First-principles data

Q: What does DFT-r2SCAN give for the Ru-Ta-Sn compound Ru2TaSn (space group No. 139)?
A: The field gradient Vzz (Ru) is -0.32 ×10²¹ V/m², the field gradient's asymmetry (Ru) is 0.00, the quadrupole coupling size (Ru) is 3.51 MHz, the highest NQR line (Ru) is 1.05 MHz, the field gradient Vzz (Ta) is -0.99 ×10²¹ V/m² and the field gradient's asymmetry (Ta) is 0.00.

Task: estimate the DFT-r2SCAN result for NbMo2Ge6 (space group C222).
Answer: field gradient Vzz (Nb) -0.73 ×10²¹ V/m², field gradient's asymmetry (Nb) 0.15, quadrupole coupling size (Nb) 5.63 MHz, highest NQR line (Nb) 0.937 MHz, field gradient Vzz (Mo) 1.04 ×10²¹ V/m² and field gradient's asymmetry (Mo) 0.83

Q: What does DFT-r2SCAN give for zinc titanium oxide (Zn3Ti2O7) (space group No. 36)?
A: The field gradient Vzz (Ti) is 2.45 ×10²¹ V/m², the field gradient's asymmetry (Ti) is 0.39, the quadrupole coupling size (Ti) is 14.6 MHz and the highest NQR line (Ti) is 3.09 MHz.

Q: What does r2SCAN+rVV10 give for strontium antimonide (Sr2Sb) (space group No. 139)?
A: The field gradient Vzz (Sb) is -3.47 ×10²¹ V/m², the field gradient's asymmetry (Sb) is 0.00, the quadrupole coupling size (Sb) is 45.6 MHz and the highest NQR line (Sb) is 13.7 MHz.